Computed values

compound	symmetry	functional	remark	result	measured
NaCuS$_{2}$	No. 12	r2SCAN meta-GGA	-	density 3.01 g/cm³; energy above competing phases 60 meV/atom; cohesive energy 3.33 eV/atom; states at Fermi level 0.17 per eV per atom	-
γ-lithium metaborate	-	r2SCAN meta-GGA	-	density 2.90 g/cm³; energy above competing phases -25 meV/atom; cohesive energy 5.92 eV/atom	LiBO2 (phase not stated): density = 2.18 g/cm³ (298 K, monoclinic)
melt-quenched amorphous Hf$_{0.93}$Al$_{0.07}$O$_{0.786}$N$_{0.786}$	-	r²SCAN+rVV10	a learned potential made the glass	density 9.76 g/cm³	-
SrGeO$_{4}$H$_{2}$	No. 122	r2SCAN meta-GGA	-	density 4.16 g/cm³	-
BaAgTe$_{2}$	No. 15	r2SCAN meta-GGA	-	density 6.42 g/cm³; cohesive energy 3.46 eV/atom	-
melt-quenched amorphous 43.5SnO$_{2}$–38.8ZnO–17.6Ga$_{2}$O$_{3}$ (mol%)	-	r²SCAN+rVV10	a learned potential made the glass	density 6.022 g/cm³; Young's modulus 117 GPa; mean coordination of the cations 5.04; mean bond length 2.001 Å; formation energy -1.79 eV/atom	-
BiAuSc$_{2}$O$_{6}$	No. 8	r²SCAN+rVV10	-	density 7.84 g/cm³; energy above competing phases 16 meV/atom; cohesive energy 5.53 eV/atom	-
Y3ONS2	C2/m	r2SCAN meta-GGA	-	density 4.41 g/cm³; energy above competing phases 7 meV/atom; cohesive energy 6.39 eV/atom	-
Hf$_{3}$C$_{2}$	No. 164	r2SCAN meta-GGA	-	density 12.50 g/cm³; mean distance to the nearest neighbour 2.256 Å; lattice constant a 3.293 Å; lattice constant c 7.914 Å; mean distance from the Hf site to its first shell of neighbours 2.290 Å	-
FeSi$_{3}$P$_{5}$	No. 1	r²SCAN+rVV10	-	density 3.46 g/cm³; energy above competing phases 49 meV/atom; cohesive energy 4.36 eV/atom	-
Cu$_{2}$AgSn	No. 59	r2SCAN meta-GGA	-	density 9.38 g/cm³; cohesive energy 3.40 eV/atom; states at Fermi level 0.257 per eV per atom	-
Mn$_{2}$Co	No. 139	r2SCAN meta-GGA	-	density 7.45 g/cm³; cohesive energy 3.96 eV/atom; states at Fermi level 0.151 per eV per atom	-
Ru2AgSn4	R-3m	r2SCAN meta-GGA	-	density 8.710 g/cm³; mean distance to the nearest neighbour 2.712 Å; lattice constant a 4.256 Å; lattice constant c 28.61 Å; mean distance from the Ru site to its 8 nearest neighbours 2.726 Å	-
phosphorus pentasulfide	No. 2	r²SCAN+rVV10	-	density 2.11 g/cm³; energy above competing phases -6 meV/atom; cohesive energy 3.40 eV/atom	density = 2.08 g/cm³
Ru$_{4}$B$_{5}$	No. 194	r2SCAN meta-GGA	-	density 8.76 g/cm³; energy above competing phases 0 meV/atom; cohesive energy 6.60 eV/atom; states at Fermi level 0.23 per eV per atom	-
Ga$_{3}$AlN$_{3}$As	No. 8	r2SCAN meta-GGA	-	density 5.437 g/cm³; mean distance to the nearest neighbour 2.006 Å; lattice constant a 11.14 Å; lattice constant b 3.365 Å; lattice constant c 5.851 Å; β of the conventional cell 100.4 °	-